| Formula | Space group | Case | Method | Remark | Result |
|---|---|---|---|---|---|
| AlFeRuV | #216 | electrons | r2SCAN + SOC | The undoped crystal's own electrons and holes change the coefficient by 10 μV/K or more up to 10²⁰ per cm³ at 300 K, up to 10²⁰ at 600 K and up to 10²¹ at 900 K, and the second set's often at heavier doping and lower temperature too. Those values hang on the overlap, and on giving electrons and holes the same relaxation time. HSE06 gives these bands a gap of 0.71 eV | thermoelectric power at 900 K and a carrier density of 1e+18 cm⁻³ -6 μV K⁻¹; thermoelectric power at 900 K and a carrier density of 1e+19 cm⁻³ -8 μV K⁻¹; thermoelectric power at 900 K and a carrier density of 1e+20 cm⁻³ -19 μV K⁻¹; thermoelectric power at 900 K and a carrier density of 1e+21 cm⁻³ -69 μV K⁻¹ |
| La2MgS5Zn | #36 | electrons | HSE06 + SOC | - | thermoelectric power at 900 K and a carrier density of 1e+18 cm⁻³ -580 μV K⁻¹; thermoelectric power at 900 K and a carrier density of 1e+19 cm⁻³ -382 μV K⁻¹; thermoelectric power at 900 K and a carrier density of 1e+20 cm⁻³ -193 μV K⁻¹; thermoelectric power at 900 K and a carrier density of 1e+21 cm⁻³ -49 μV K⁻¹ |
| Cu3In4N5Sr8 | #71 | holes | r2SCAN + SOC | The undoped crystal's own electrons and holes change the coefficient by 10 μV/K or more up to 10²⁰ per cm³ at 300 K, up to 10²⁰ at 600 K and up to 10²¹ at 900 K, and the second set's often at heavier doping and lower temperature too. Those values, of which some even have their sign reversed, hang on the overlap, and on giving electrons and holes the same relaxation time. r2SCAN can close a real gap | thermoelectric power at 900 K and a carrier density of 1e+18 cm⁻³ 9 μV K⁻¹; thermoelectric power at 900 K and a carrier density of 1e+19 cm⁻³ 9 μV K⁻¹; thermoelectric power at 900 K and a carrier density of 1e+20 cm⁻³ 11 μV K⁻¹; thermoelectric power at 900 K and a carrier density of 1e+21 cm⁻³ 26 μV K⁻¹ |
| BaCaMgTe3 | #63 | holes | HSE06 + SOC | - | thermoelectric power at 900 K and a carrier density of 1e+18 cm⁻³ 638 μV K⁻¹; thermoelectric power at 900 K and a carrier density of 1e+19 cm⁻³ 441 μV K⁻¹; thermoelectric power at 900 K and a carrier density of 1e+20 cm⁻³ 254 μV K⁻¹; thermoelectric power at 900 K and a carrier density of 1e+21 cm⁻³ 96 μV K⁻¹ |
| Cu2KNbS4 | #40 | holes | HSE06 + SOC | - | thermoelectric power at 900 K and a carrier density of 1e+18 cm⁻³ 769 μV K⁻¹; thermoelectric power at 900 K and a carrier density of 1e+19 cm⁻³ 570 μV K⁻¹; thermoelectric power at 900 K and a carrier density of 1e+20 cm⁻³ 373 μV K⁻¹; thermoelectric power at 900 K and a carrier density of 1e+21 cm⁻³ 181 μV K⁻¹ |
| Ag4K2S3 | #12 | electrons | r2SCAN + SOC | The undoped crystal's own electrons and holes change the coefficient by 10 μV/K or more up to 10¹⁸ per cm³ at 600 K and up to 10¹⁹ at 900 K, and the second set's often at heavier doping and lower temperature too. Those values hang on the gap, and on giving electrons and holes the same relaxation time. r2SCAN usually makes a gap too narrow. HSE06 gives these bands a gap of 0.88 eV | thermoelectric power at 900 K and a carrier density of 1e+19 cm⁻³ -167 μV K⁻¹; thermoelectric power at 900 K and a carrier density of 1e+20 cm⁻³ -143 μV K⁻¹; thermoelectric power at 900 K and a carrier density of 1e+21 cm⁻³ -34 μV K⁻¹ |
| C2GaTi3 | #194 | holes | HSE06 + SOC | - | thermoelectric power at 900 K and a carrier density of 1e+18 cm⁻³ 19 μV K⁻¹; thermoelectric power at 900 K and a carrier density of 1e+19 cm⁻³ 19 μV K⁻¹; thermoelectric power at 900 K and a carrier density of 1e+20 cm⁻³ 19 μV K⁻¹; thermoelectric power at 900 K and a carrier density of 1e+21 cm⁻³ 19 μV K⁻¹ |
| KCaP3O9 | P-6c2 | electrons | r2SCAN + SOC | - | thermoelectric power at 900 K and a carrier density of 1e+18 cm⁻³ -559 μV K⁻¹; thermoelectric power at 900 K and a carrier density of 1e+19 cm⁻³ -362 μV K⁻¹; thermoelectric power at 900 K and a carrier density of 1e+20 cm⁻³ -178 μV K⁻¹ |